## Al2Ir2MnNi2Ti (#115)
r²SCAN results
magnitude of the Mn spin magnetic moment with spin-orbit coupling: 3.62 μ_B
magnitude of the Ni spin magnetic moment with spin-orbit coupling: 0.52 μ_B
total spin magnetic moment with spin-orbit coupling: 4.69 μB per formula unit

## Ba2CuO6U (#87)
r²SCAN+U results
magnitude of the Cu spin magnetic moment with spin-orbit coupling: 0.68 μ_B